Calculated properties

formula & symmetry & method & remark & total magnetic moment [μB per formula unit] \\
\hline
Ba2CdZrO5 & Ima2, #46 & r2SCAN & - & 0.00 \\
Sc3Co2Si3 & Cmcm & r2SCAN & the magnetic order is undecided & 0.00 \\
BiAuS2 & R-3m & r2SCAN+D4 & - & 0.00 \\
Na2MoBr6 & R-3, #148 & PBEsol & - & 2.00 \\
Ru2NiCo & R-3m, #166 & PBEsol & another spin order may be lower & 0.92 \\
WTe3O12 & P-1, #2 & r2SCAN+rVV10 & - & 0.00 \\
KNiFeF6 & P312, #149 & r2SCAN+U & - & 3.00 \\
PuIn & P4/mmm, #123 & HSE06 & other calculations of this phase find no net moment & 5.69 \\